Computed values

| compound | symmetry | system | theory | adsorption energy of intact H2O (r²SCAN) [eV] |
|---|---|---|---|---|
| Heusler Co2MnGa | Fm-3m | (110) surface | DFT (r2SCAN) | -0.46 |
| tetragonal Co2Ni2Pt5 | I4/mmm | (109)-oriented surface | DFT (r2SCAN) | -0.59 |
| rhombohedral ScZrN2 | R-3m | (10-14)-oriented surface | DFT (r2SCAN) | -0.63 |